First-principles data

1. Rh3Fe [Cmmm]: DFT (r2SCAN) nearest-neighbour Fe–Rh distance 2.66 Å, distance between nearest rhodium atoms 2.66 Å
2. Zn9Pd2Y3 [Immm]: DFT (r2SCAN) V/N 17.4 Å³/atom
3. CuxAg1−xGaS2 (x = 0.875) [I-42d], random solid solution: DFT (r2SCAN) V/N 18.9 Å³/atom
4. Al2Cs3P3 [P2_1/m]: r2SCAN+rVV10 elastic stiffness C44 12.1 GPa, elastic stiffness C55 22.5 GPa, elastic stiffness C66 12.8 GPa, elastic stiffness C15 -8.0 GPa, elastic stiffness C25 1.5 GPa, elastic stiffness C35 5.5 GPa
5. GaPt7Sr2P3 [I-4m2]: DFT (r2SCAN) electron occupation of the 5d subshell per platinum atom 9.0, occupied Pt 5d band center relative to the Fermi level -3.73 eV, electron occupation of the 4s subshell per gallium atom 1.3, occupied Ga 4s band center relative to the Fermi level -7.27 eV, electron occupation of the 4p subshell per gallium atom 2.2, occupied Ga 4p band center relative to the Fermi level -4.94 eV
6. BPSe4 [I-4], positive charge carriers (holes): HSE06+SOC highest power factor normalised by the relaxation time at 300 K 8.6 ×10¹⁰ W/(m K² s), highest power factor normalised by the relaxation time at 600 K 23 ×10¹⁰ W/(m K² s), highest power factor normalised by the relaxation time at 900 K 35 ×10¹⁰ W/(m K² s)
7. Mn2ScYSi2 [P4mm]: DFT (r2SCAN) electronic density of states at the Fermi level N(EF) 0.54 per eV per atom
8. SbSeI [Pnma], positive charge carriers (holes): HSE06+SOC thermopower S with 1e+18 carriers/cm³ at 600 K 749 μV/K, thermopower S with 1e+19 carriers/cm³ at 600 K 551 μV/K, thermopower S with 1e+20 carriers/cm³ at 600 K 353 μV/K, thermopower S with 1e+21 carriers/cm³ at 600 K 158 μV/K